Calculated properties

HISS gives Cu4Sn3Pb5 [P-43m] a unit cell volume (12 atoms) of 289.8 Å³ and a volume per atom of 24.15 Å³.

r²SCAN+U+rVV10 gives Tl2SrFeCl6 [P21/c] a unit cell volume of 550.2 Å³ and a number of formula units Z of 2.

HSE06 predicts that Cu2AuAsSe4 [I-42m] has a unit cell volume of 364.2 Å³, a number of atoms in the cell of 16 and a volume per atom of 22.76 Å³.

N12 gives Ti3Ru2Au [P4/mmm] a unit cell volume (6 atoms) of 90.56 Å³.

PBEsol predicts that rocksalt SnTe has a unit cell volume of 247.9 Å³ and a number of atoms in the cell of 8.

r2SCAN gives Y4CdAuZn2 [Pmm2] a unit cell volume (Z = 1) of 188.3 Å³.

PBEsol gives YNi2B2Si [I4/mmm] a unit cell volume (12 atoms) of 151.4 Å³.

HSE06 predicts that Pd5Sn [C2/m] has a unit cell volume (12 atoms) of 186.8 Å³ and a volume per atom of 15.57 Å³.

PBEsol predicts that Ti2TaCu3 [Pmmm] has a unit cell volume of 83.73 Å³ and a number of atoms in the cell of 6.

PBEsol gives CoNi2P [I-4] a unit cell volume (Z = 8) of 332.2 Å³ and a volume per atom of 10.38 Å³.

MACE-MPA-0 (machine-learned potential) gives SrPb [Cmcm] a unit cell volume of 297.6 Å³ and a number of atoms in the cell of 8.

PBE predicts that KCr5S8 [C2/m] has a unit cell volume of 509.6 Å³ and a number of formula units Z of 2.

PET-MAD-S 1.6 (machine-learned potential) gives Sc4SnS3 [Cmmm] a unit cell volume (Z = 2) of 312.8 Å³.

PBE gives Na3AgO2 [Ibam] a unit cell volume of 363.8 Å³ and a number of atoms in the cell of 24.

HSE06+D3(BJ) predicts that InGaSTe [P3m1] has a unit cell volume of 107.5 Å³, a number of formula units Z of 1 and a volume per atom of 26.88 Å³.

r2SCAN gives HfZrZn6 [P-6m2] a unit cell volume of 126.6 Å³ and a number of formula units Z of 1.

PBEsol gives Hf2PdN [Cmcm] a unit cell volume of 234.5 Å³ and a number of formula units Z of 4.

r²SCAN+rVV10 predicts that K2PbHgTe4 [I-42m] has a unit cell volume (16 atoms) of 542.9 Å³ and a volume per atom of 33.93 Å³.

r2SCAN gives KC [Immm] a unit cell volume (8 atoms) of 210.0 Å³.

r²SCAN+rVV10 predicts that BeSnTe2 [P3m1] has a unit cell volume (Z = 1) of 113.3 Å³ and a volume per atom of 28.33 Å³.

r²SCAN+U+rVV10 predicts that Mn2RhO6 [P-31m] has a unit cell volume (Z = 1) of 96.57 Å³.

r2SCAN gives Sc4SnSbO [Cmcm] a unit cell volume (Z = 4) of 563.6 Å³.

PBE gives SmThAs2S2 [P4mm] a unit cell volume (6 atoms) of 133.6 Å³.

PBEsol predicts that NbPS [Immm] has a unit cell volume (Z = 4) of 189.1 Å³ and a volume per atom of 15.76 Å³.

r2SCAN predicts that BaHgS2 [R-3m] has a unit cell volume (hexagonal axes, Z = 3) of 468.4 Å³ and a volume per atom of 39.03 Å³.

LDA gives Zn2SnSiAs4 [I-42m] a unit cell volume of 361.0 Å³, a number of formula units Z of 2 and a volume per atom of 22.56 Å³.

r2SCAN predicts that Ag2Al2TeS3 [C2] has a unit cell volume (16 atoms) of 373.4 Å³.

SevenNet-l3i5 (machine-learned potential) predicts that MgLu2CoO6 [R-3] has a unit cell volume (hexagonal axes) of 328.9 Å³, a number of atoms in the cell of 30 and a volume per atom of 10.96 Å³.

r2SCAN predicts that Ca2Co2Ga3 [C2/m] has a unit cell volume of 258.3 Å³ and a number of atoms in the cell of 14.

HSE06+D3 predicts that Cu2BeSnTe4 [I-4] has a unit cell volume of 411.7 Å³, a number of formula units Z of 2 and a volume per atom of 25.73 Å³.

r2SCAN predicts that MgTi2Au [F-43m] has a unit cell volume (16 atoms) of 277.3 Å³ and a volume per atom of 17.33 Å³.

SevenNet-l3i5 (machine-learned potential) predicts that Mn2IrCoGe2 [P-6m2] has a unit cell volume of 81.20 Å³, a number of atoms in the cell of 6 and a volume per atom of 13.53 Å³.